We ran r2SCAN on orthorhombic Sr-In-Ga compound Sr$_{3}$In$_{9}$Ga$_{2}$ [Immm] and found that its product of resistivity and electron mean free path along the least favourable axis is 28.7 ×10⁻¹⁶ Ω m².

When monoclinic Zr$_{6}$C$_{3}$N$_{2}$(001) surface [C2/m] (3 Zr termination above 3 C) is calculated with r2SCAN, the E$_{vac}$ − E$_{F}$ is 4.52 eV.

We ran r2SCAN with HSE06 band edges on Se on F's site in BaAgSeF [P4/nmm] (in the growth that favours it most) (remark: further charges may be stable) and found that its defect formation energy with E$_{F}$ halfway between the VBM and CBM is 2.20 eV.

We ran HISS on orthorhombic Pd-Bi compound Pd$_{3}$Bi [Pmma] and found that its electronic DOS in a window of about ±0.4 eV centered on the Fermi energy is 0.339 states/eV per atom.

When ZrTa4Nb5 [P4/mmm] is calculated with r2SCAN, the electronic density of states at the Fermi level N(E$_{F}$) is 1.39 per eV per atom.

We ran LDA on orthorhombic yttrium manganese iron silicide (YMnFeSi$_{2}$) [F222] (external pressure of 12 GPa) and found that its electronic DOS in a window of about ±0.4 eV centered on the Fermi energy is 0.854 states/eV per atom, its spin polarization near the Fermi level is -25.67 % and its maximum local spin moment is 1.506 Bohr magnetons.

When ZrMnC [P-62m] is calculated with r2SCAN, the C11 is 267 GPa, the C12 is 148 GPa, the C13 is 115 GPa, the C33 is 353 GPa and the C44 is 139 GPa.

We ran r2SCAN on orthorhombic yttrium gallium aluminum germanide (Y$_{2}$GaAlGe) [Pmmn] and found that its reflectivity at 450 nm is 41 %, its reflectivity at 550 nm is 49 %, its reflectivity at 633 nm is 52 % and its reflectivity at 650 nm is 52 %.